Computed values

HoRh3B2 (P6/mmm) was studied in r2SCAN meta-GGA, where its imaginary dielectric function ε<sub>2</sub> (interband only) at 0.5 eV equals 44, its imaginary dielectric function ε<sub>2</sub> (interband only) at 0.75 eV equals 39, its imaginary dielectric function ε<sub>2</sub> (interband only) at 1 eV equals 27, its imaginary dielectric function ε<sub>2</sub> (interband only) at 1.25 eV equals 26, its imaginary dielectric function ε<sub>2</sub> (interband only) at 1.5 eV equals 26 and its imaginary dielectric function ε<sub>2</sub> (interband only) at 2 eV equals 15.
Mn<sub>2</sub>NbV (Pmma) was studied in r2SCAN meta-GGA, where its imaginary dielectric function ε<sub>2</sub> (interband only) at 3 eV equals 23 and its imaginary dielectric function ε<sub>2</sub> (interband only) at 5 eV equals 11.
Within r2SCAN meta-GGA, Cu<sub>2</sub>Pd (I4/mmm) is found to have an imaginary dielectric function ε<sub>2</sub> (interband only) at 3 eV of 9.2 and an imaginary dielectric function ε<sub>2</sub> (interband only) at 5 eV of 5.0.
Within r2SCAN meta-GGA, AlPt<sub>3</sub>Y<sub>3</sub> (Cmcm) is found to have an imaginary dielectric function ε<sub>2</sub> (interband only) at 3 eV of 6.4 and an imaginary dielectric function ε<sub>2</sub> (interband only) at 5 eV of 7.3.